Simulation summary

Crystal	Symmetry	Functional	CBM effective mass [m0]
Cs2TlHg2F7	No. 139	r²SCAN	0.81